DFT results

Compound & Symmetry & System & Method & Result \\
\hline
W$_2$Ti$_3$O$_{11}$Cl$_2$ & P1 & - & r²SCAN+rVV10 & calculated density 4.89 g/cm³; signed distance to the hull of all other phases (positive above) 104 meV per atom; cohesive energy of the solid 6.25 eV per atom; density of states at the Fermi energy 0.12 per eV per atom \\
YPS$_4$ & I-4 & - & RPBE & hole conductivity effective mass (directional harmonic mean) 0.600 m_0 \\
VScBa$_2$O$_6$ & Fm-3m & - & HSE & calculated minimum direct energy gap 2.77 eV \\
GaP:Be (47% GaAs, [Be] = 10^19.15 cm⁻³, growth temperature 600 °C, anion share 0.7) & - & - & VASP (PBEsol) & log₁₀ of the free-hole density n$_h$ in cm⁻³ 19.15; acceptor ionisation energy 0.0303 eV; chemical potential excess over saturation -0.337 eV \\
Ga$_2$Li$_3$ & R-3m & - & GGA-PBEsol & resistivity ρ at 300 K 12 μΩ cm \\
rock-salt CaSe & Fm-3m & ε_[001] = +1.5%, uniaxial & optB88-vdW & hole conductivity effective mass (directional harmonic mean) 0.398 m_0; strain energy 1.899 meV per atom; uniaxial tensile stress (negative in compression) 1.514 GPa \\
T2-MgAl2C2 & P-3m1 & - & GGA-PBE & m$_e$* 0.37 m_0 \\
AlCuMg & Pnma & - & DFT-LDA & calculated energy band gap 0.0 eV \\